First-principles data

compound	symmetry	theory	EFG V_zz (Nb) [×10²¹ V/m²]	(V_xx − V_yy)/V_zz at the Nb site	unsigned quadrupole coupling constant (QCC) of Nb [MHz]	Nb NQR frequency ν_NQR (highest line) [MHz]	(V_xx − V_yy)/V_zz at the Ru site
Nb2RuIr5	Pbam	r2SCAN	-0.35	0.20	2.74	0.455	0.07